Simulation summary

When cubic NaBa2PuO6 (Fm-3m) is calculated with r2SCAN+U, the volume of the conventional unit cell is 619.2 Å³ and the number of atoms in the cell is 40.
We ran r2SCAN+rVV10 on hexagonal CsTaS3 (P63/mmc) and found that its volume of the conventional unit cell is 270.4 Å³, its number of formula units Z is 2 and its volume per atom is 27.04 Å³.
When hexagonal LaInAl (P-6m2) is calculated with PBEsol, the unit cell volume (3 atoms) is 75.68 Å³ and the volume per atom is 25.23 Å³.
We ran PBE on orthorhombic copper silver sulfide (AgCuS) (Pnma) and found that its unit cell volume is 222.9 Å³, its number of atoms in the cell is 12 and its volume per atom is 18.57 Å³.
We ran r2SCAN on monoclinic VReO4 (C2/m) and found that its cell volume V is 247.2 Å³, its number of formula units Z is 4 and its volume per atom is 10.30 Å³.
When Sc2TiFeRh4B2 (P4/mbm) is calculated with r2SCAN, the unit cell volume (20 atoms) is 257.8 Å³ and the volume per atom is 12.89 Å³.
When cubic GeHf5N8 (F-43m) is calculated with MACE-MPA-0 (machine-learned potential), the unit cell volume is 713.5 Å³, the number of formula units Z is 4 and the volume per atom is 12.74 Å³.
When orthorhombic IrPt2 (Immm) is calculated with HSE06, the unit cell volume (6 atoms) is 88.48 Å³ and the volume per atom is 14.75 Å³.
We ran PBE on rhombohedral Ga3Al2PAs4 (R3m) and found that its unit cell volume (hexagonal axes) is 692.7 Å³ and its number of formula units Z is 3.
We ran SevenNet-l3i5 (machine-learned potential) on cubic Cr4CuTe8 (F-43m) and found that its volume of the unit cell (Z = 4) is 1346 Å³.
When cubic selenium(II) bromide (SeBr2) (Fd-3m) is calculated with r2SCAN+rVV10, the cell volume V is 1680 Å³ and the number of atoms in the cell is 24.
When tetragonal Ba2CuGaS4 (I-4) is calculated with HSE06, the unit-cell volume (16 atoms) is 394.4 Å³ and the volume per atom is 24.65 Å³.
When tetragonal Ti2Au2NiCuZn2 (P-4m2) is calculated with PET-OMat-S (machine-learned potential), the volume of the unit cell is 119.3 Å³ and the number of atoms in the cell is 8.
We ran PBEsol on Ta2Ti3Ir (R-3m) and found that its unit cell volume (hexagonal axes) is 292.1 Å³, its number of formula units Z is 3 and its volume per atom is 16.23 Å³.
We ran PBEsol on rhombohedral Ba2CoGa (R3m) and found that its conventional cell volume (hexagonal axes) is 397.7 Å³ and its number of atoms in the cell is 12.
When orthorhombic ZrRh (Cmmm) is calculated with MACE-MPA-0 (machine-learned potential), the conventional cell volume is 144.2 Å³ and the number of atoms in the cell is 8.
We ran SevenNet-l3i5 (machine-learned potential) on tetragonal BaPbSn2O6 (P4/mmm) and found that its unit cell volume (Z = 1) is 143.9 Å³ and its volume per atom is 14.39 Å³.
We ran PBEsol on monoclinic ordered In0.4Ga0.6Sb (Cm) and found that its unit cell volume (20 atoms) is 618.2 Å³ and its volume per atom is 30.91 Å³.
We ran r2SCAN+U on monoclinic Cu5MnF12 (C2/m) and found that its cell volume V is 417.6 Å³ and its number of formula units Z is 2.
When hexagonal RhCu (P-6m2) is calculated with PBE, the unit cell volume (2 atoms) is 26.62 Å³.
We ran r2SCAN on CuTiSn (P63mc) and found that its volume of the unit cell (6 atoms) is 100.7 Å³.
We ran LDA on Heusler Cu2ZnAl and found that its volume of the unit cell is 194.9 Å³, its number of atoms in the cell is 16 and its volume per atom is 12.18 Å³.
We ran PBEsol on cubic CsRb2Bi (Fm-3m) and found that its volume of the conventional unit cell (16 atoms) is 719.2 Å³ and its volume per atom is 44.95 Å³.
We ran SCAN on tetragonal Zr2Ga (I4/mcm) and found that its volume of the conventional unit cell is 242.6 Å³ and its number of atoms in the cell is 12.
We ran PBEsol on PdTe (F-43m) and found that its cell volume V (8 atoms) is 210.0 Å³.
When rhombohedral Ga3B2NAs4 (R3m) is calculated with HISS, the unit-cell volume (hexagonal axes, 30 atoms) is 489.7 Å³.
We ran HSEsol on orthorhombic yttrium tritelluride (YTe3) (Cmcm) and found that its conventional cell volume is 464.8 Å³ and its number of atoms in the cell is 16.
When hexagonal BaZnBe2O4 (P-62c) is calculated with r2SCAN, the volume of the conventional unit cell (16 atoms) is 193.8 Å³.
When monoclinic MgYCuP2 (Cm) is calculated with MS-PBEl, the unit-cell volume (10 atoms) is 191.5 Å³.
When Ag5PdAl9 (R3) is calculated with EAM (force field), the cell volume V (hexagonal axes) is 857.0 Å³ and the number of formula units Z is 3.
We ran r2SCAN+rVV10 on tetragonal LuAg2 (I4/mmm) and found that its unit cell volume (6 atoms) is 118.2 Å³.
We ran MACE-MPA-0 (machine-learned potential) on sphalerite zinc telluride and found that its conventional cell volume is 238.9 Å³ and its number of atoms in the cell is 8.